First-principles data

NbW2Mo8 [C2/m, #12] (-2.4% biaxial strain in the (010) plane) was studied in LDA, where its DOS near E_F (about ±0.4 eV) equals 0.560 states/eV per atom.
Ag4Cu5Al3 [P3m1, #156] was studied in HSE06, where its DOS near E_F (about ±0.4 eV) equals 0.221 states/eV per atom.
Ti_V (site 3 of 3) in Hf2Ta2V3C7 [R3m, #160] (16.7% Ti) was studied in v2-sregTM, where its DOS near E_F (about ±0.4 eV) equals 0.350 states/eV per atom.
Within BEEF-vdW, Ba6NaCd2In3 [Immm, #71] is found to have a DOS near E_F (about ±0.4 eV) of 0.818 states/eV per atom.
Within HISS, V_N[0] (next to 2 Hf and 4 Ti) in HfTi4C2N3 [C2/m, #12] (30-atom cell) is found to have a DOS near E_F (about ±0.4 eV) of 0.236 states/eV per atom.
Fe9PtPdNi [Amm2, #38] was studied in PBEsol, where its DOS near E_F (about ±0.4 eV) equals 1.268 states/eV per atom, its spin polarisation near the Fermi level equals -28.03 % and its maximum local spin moment equals 2.662 μ_B.
ReMo2WB8 [Pm, #6] was studied in TM, where its DOS near E_F (about ±0.4 eV) equals 0.259 states/eV per atom.
Within AM05, AgInSe2 [R-3m, #166] (remark: doubtful: the average over energy may be far from the value at the Fermi level itself, and can even change the other way) is found to have a DOS near E_F (about ±0.4 eV) of 0.354 states/eV per atom.
Neutral antisite vanadium on the Zn sublattice in VZn2Ga [P4/mmm, #123] (32-atom cell) was studied in r2SCAN+SOC, where its DOS near E_F (about ±0.4 eV) equals 0.372 states/eV per atom.
Hf4Ni4Bi3Sb [Fmm2, #42] was studied in HSE06+D3(BJ) (remark: doubtful: the average over energy may be far from the value at the Fermi level itself, and can even change the other way), where its DOS near E_F (about ±0.4 eV) equals 0.444 states/eV per atom.
Within optPBE-vdW, LaY3Ag4O4 [I4mm, #107] (-1% biaxial strain in the (100) plane) is found to have a DOS near E_F (about ±0.4 eV) of 0.215 states/eV per atom.
ScCoC [P4_2/mmc, #131] (spins alternating (001) planes) was studied in r2SCAN-L, where its DOS near E_F (about ±0.4 eV) equals 0.645 states/eV per atom.
Within OFR2, Sr2NiO2Br2 [I4/mmm, #139] (no spin) is found to have a DOS near E_F (about ±0.4 eV) of 0.552 states/eV per atom.
L12 PuAl3 (+3% biaxial strain in the (001) plane) was studied in rVV10, where its DOS near E_F (about ±0.4 eV) equals 1.157 states/eV per atom, its strain energy equals 16.75 meV/atom and its half-trace of the in-plane stress tensor (compression negative) equals 4.226 GPa.
Se_Cl (3-fold site) in K4W2OCl10 [Fmmm, #69] (1 in 20) was studied in HSEsol (remark: doubtful: the cells may differ in a second way, such as a distortion that only some of them made, so their differences needn't come from the stated change), where its DOS near E_F (about ±0.4 eV) equals 0.256 states/eV per atom.
Ti4Ru2NiAl9 [P4mm, #99] (+3% uniaxial strain along [001]) was studied in HISS, where its DOS near E_F (about ±0.4 eV) equals 0.452 states/eV per atom, its strain energy equals 5.370 meV/atom and its uniaxial normal stress (compression negative) equals 4.087 GPa.
Within vdW-DF2, Ti2FeCoSb2 [I-42d, #122] is found to have a DOS near E_F (about ±0.4 eV) of 0.734 states/eV per atom, a spin polarisation near the Fermi level of -43.47 % and a maximum local spin moment of 1.282 μ_B.